We ran r²SCAN on Y₂N in P6₃mc and found that its volume of the unit cell (Z = 2) is 126.5 Å³.